{"formula": "Ag3MnCl2F6", "sg": "C2/m, monoclinic", "xc": "DFT-HSE06", "maximum absolute site-projected moment within Mn spheres [μB]": 2.54, "maximum absolute site-projected moment within Ag spheres [μB]": 0.39, "maximum absolute site-projected moment within Cl spheres [μB]": 0.12}
{"formula": "Ba2LaF8", "sg": "Immm, orthorhombic", "xc": "DFT-HSE06", "maximum absolute site-projected moment within F spheres [μB]": 0.39}
{"formula": "Sr7Re4O19", "sg": "C2/m, monoclinic", "xc": "DFT-HSE06", "maximum absolute site-projected moment within Re spheres [μB]": 0.42}
{"formula": "Rb2Mg3CdF12", "sg": "R-3m, rhombohedral", "xc": "DFT-HSE06", "maximum absolute site-projected moment within Cd spheres [μB]": 0.35, "maximum absolute site-projected moment within F spheres [μB]": 0.25}
{"formula": "FeBAs2O6", "sg": "C2/c", "xc": "DFT-HSE06", "maximum absolute site-projected moment within Fe spheres [μB]": 4.00}
{"formula": "KCdRuCl6", "sg": "P312, trigonal", "xc": "DFT-HSE06", "maximum absolute site-projected moment within Ru spheres [μB]": 0.77}
{"formula": "C12H16Cl2CuN4O4", "sg": "P21/c, monoclinic", "xc": "DFT-HSE06", "maximum absolute site-projected moment within Cu spheres [μB]": 0.76}
{"formula": "Nb7S12", "sg": "C2/m", "xc": "DFT-HSE06", "maximum absolute site-projected moment within Nb spheres [μB]": 0.82}
{"formula": "Ag2MgSbS4", "sg": "I-4, tetragonal", "xc": "DFT-HSE06", "maximum absolute site-projected moment within S spheres [μB]": 0.15}
{"formula": "AgPdF4", "sg": "C2/m, monoclinic", "xc": "DFT-HSE06", "maximum absolute site-projected moment within Pd spheres [μB]": 0.65}
{"formula": "RbNiCrCl6", "sg": "P312", "xc": "DFT-HSE06", "maximum absolute site-projected moment within Cr spheres [μB]": 2.77, "maximum absolute site-projected moment within Ni spheres [μB]": 1.69}
{"formula": "NaSr2TeO6", "sg": "P21/c, monoclinic", "xc": "DFT-HSE06", "maximum absolute site-projected moment within O spheres [μB]": 0.25}
{"formula": "Cr(NH3)F3", "sg": "Aem2, orthorhombic", "xc": "DFT-HSE06", "maximum absolute site-projected moment within Cr spheres [μB]": 2.41}
{"formula": "NiTa2F12", "sg": "P-1, triclinic", "xc": "DFT-HSE06", "maximum absolute site-projected moment within Ni spheres [μB]": 1.77}
{"formula": "Ba2FeInO5", "sg": "Imma", "xc": "DFT-HSE06", "maximum absolute site-projected moment within Fe spheres [μB]": 3.70, "maximum absolute site-projected moment within O spheres [μB]": 0.18}
{"formula": "FeSb2O3Br2", "sg": "P-1, triclinic", "xc": "DFT-HSE06", "maximum absolute site-projected moment within Fe spheres [μB]": 3.42}
{"formula": "Na2Li3CoO4", "sg": "Pnnm, orthorhombic", "xc": "DFT-HSE06", "maximum absolute site-projected moment within Co spheres [μB]": 2.85, "maximum absolute site-projected moment within O spheres [μB]": 0.21}
{"formula": "AgMnBrCl6", "sg": "C2, monoclinic", "xc": "DFT-HSE06", "maximum absolute site-projected moment within Mn spheres [μB]": 3.75, "maximum absolute site-projected moment within Ag spheres [μB]": 0.40, "maximum absolute site-projected moment within Cl spheres [μB]": 0.17}
{"formula": "TaWO6", "sg": "Fm-3m, cubic", "xc": "DFT-HSE06", "maximum absolute site-projected moment within O spheres [μB]": 0.19}
{"formula": "Co2HAsO6", "sg": "P1, triclinic", "xc": "DFT-HSE06", "maximum absolute site-projected moment within Co spheres [μB]": 3.05, "maximum absolute site-projected moment within O spheres [μB]": 0.16}
{"formula": "Ra2MnNpO6", "sg": "Fm-3m, cubic", "xc": "DFT-HSE06", "maximum absolute site-projected moment within Mn spheres [μB]": 4.19, "maximum absolute site-projected moment within Np spheres [μB]": 1.29}
{"formula": "Mg30FeSnO32", "sg": "P4/mmm", "xc": "DFT-HSE06", "maximum absolute site-projected moment within Fe spheres [μB]": 3.31}
{"formula": "C10H24Cl3CuN", "sg": "P-1, triclinic", "xc": "DFT-HSE06", "maximum absolute site-projected moment within Cu spheres [μB]": 0.63, "maximum absolute site-projected moment within Cl spheres [μB]": 0.13}
{"formula": "Li5Nb6O18", "sg": "P1, triclinic", "xc": "DFT-HSE06", "maximum absolute site-projected moment within O spheres [μB]": 0.76}
{"formula": "Fr2TlCoF6", "sg": "Immm, orthorhombic", "xc": "DFT-HSE06", "maximum absolute site-projected moment within Co spheres [μB]": 3.20, "maximum absolute site-projected moment within F spheres [μB]": 0.10}
{"formula": "CrNbF6", "sg": "I4/mmm, tetragonal", "xc": "DFT-HSE06", "maximum absolute site-projected moment within Cr spheres [μB]": 3.13, "maximum absolute site-projected moment within Nb spheres [μB]": 0.47}
{"formula": "BaBe2MnF8", "sg": "C2/m", "xc": "DFT-HSE06", "maximum absolute site-projected moment within Mn spheres [μB]": 4.22}
{"formula": "Li2CdCrCl6", "sg": "P1, triclinic", "xc": "DFT-HSE06", "maximum absolute site-projected moment within Cr spheres [μB]": 3.47}